crystal & symmetry & theory & result \\
\hline
pyrite PdSe2 & - & PBEsol & unit cell volume (12 atoms) 232.7 Å³ \\
Co2NiRh & R-3m & MACE-MPA-0 (machine-learned potential) & unit cell volume (hexagonal axes, Z = 3) 145.4 Å³ \\
CuInSi4As4 & P1 & HSE06 & unit cell volume (Z = 1) 218.6 Å³; volume per atom 21.86 Å³ \\
Cl8Hf3Na2 & R3m & PET-MAD-S 1.6 (machine-learned potential) & unit cell volume (hexagonal axes) 906.8 Å³; number of formula units Z 3 \\
Cl8Li6Mn & Fm-3m & LDA & unit cell volume (60 atoms) 994.5 Å³ \\
BCo2Pd6 & Fm-3m & r²SCAN & unit cell volume 500.0 Å³; number of formula units Z 4 \\
As2BaCu2 & P4/nmm & PBEsol & unit cell volume (10 atoms) 191.4 Å³ \\
AlAsGa3P3 & Cm & PBE & unit cell volume (16 atoms) 344.3 Å³ \\
Cs2KTlF4 & Cm & LDA & unit cell volume (16 atoms) 359.6 Å³ \\
BLiS4Si & I-4 & PET-OMAD-S (machine-learned potential) & unit cell volume (14 atoms) 252.7 Å³; volume per atom 18.05 Å³ \\
Ba2TiSnO6 & P4/mmm & r2SCAN+rVV10 & unit cell volume 133.5 Å³; number of formula units Z 1 \\
Ag2In2TiZr & P-4m2 & HSE06 & unit cell volume 130.1 Å³; number of formula units Z 1 \\